Simulation summary

| Compound | Symmetry | Method | Result |
|---|---|---|---|
| Li2LaVN3 | C2/m | r2SCAN+rVV10 | cell volume (28 atoms) 365.4 Å³; volume per atom 13.05 Å³ |
| Mn-Fe compound MnFe₃ | R3̄m | MEAM (force field) | cell volume (hexagonal axes) 142.4 Å³; number of formula units Z 3 |
| barium iridium oxide (BaIrO₃) | Pm3̄m | DFT (r2SCAN) | cell volume (5 atoms) 65.25 Å³ |
| In₃AlN₂P₂ | Cm | DFT-PBEsol | cell volume 299.6 Å³; number of formula units Z 2; volume per atom 18.73 Å³ |
| Na2Ga2GeSn | P-6m2 | DFT (r2SCAN) | cell volume 125.9 Å³; number of formula units Z 1 |
| yttrium titanium indium nitride (Y₂TiInN) | P4/mmm | TM | cell volume 98.39 Å³; number of formula units Z 1 |
| lutetium copper iron oxide (Lu₂CuFeO₅) | P6̄m2 | r2SCAN+U | cell volume 118.9 Å³; number of formula units Z 1 |
| Ga₈PAs₆Sb | R3m | PET-OMat-S (machine-learned potential) | cell volume (hexagonal axes) 1161 Å³; number of formula units Z 3 |
| CoSbAs | P2₁/c | DFT (r2SCAN) | cell volume 210.8 Å³; number of atoms in the cell 12 |
| lithium magnesium aluminum sulfide (LiMg₂AlS₄) | Pmn2₁ | DFT-PBE | cell volume (Z = 2) 347.5 Å³ |
| Ba3Zr2O7 | I4/mmm | DFT (r2SCAN) | cell volume 386.2 Å³; number of atoms in the cell 24; volume per atom 16.09 Å³ |
| PbHfO3 | P21/m | DFT-PBEsol | cell volume 148.3 Å³; number of atoms in the cell 10; volume per atom 14.83 Å³ |
| Yb-Ag-Ga compound YbAgGa₂ | Pnma | DFT (r2SCAN) | cell volume 306.6 Å³; number of formula units Z 4 |
| LaCuOTe | P4/nmm | rVV10 | cell volume (Z = 2) 168.8 Å³ |
| Na₂HgSiS₂Se₂ | Fmm2 | DFT-PBEsol | cell volume (Z = 4) 828.9 Å³ |
| simple cubic Si | - | DFT-PBEsol | cell volume 15.86 Å³; number of atoms in the cell 1 |